Calculated properties

| formula | symmetry | theory | result |
|---|---|---|---|
| trigonal Bi2SnSb2 | P-3m1 | DFT-r2SCAN | conventional cell volume (Z = 3) 496.2 Å³; volume per atom 33.08 Å³ |
| tetragonal Mg2Cs3F7 | I4/mmm | DFT-r2SCAN | conventional cell volume (24 atoms) 403.7 Å³ |
| tetragonal PdTi3 | I4/mmm | PET-MAD-S 1.6 (machine-learned potential) | conventional cell volume 129.8 Å³; number of formula units Z 2 |
| orthorhombic NiPdSi2 | Pmn2_1 | r2SCAN+rVV10 | conventional cell volume 106.5 Å³; number of atoms in the cell 8 |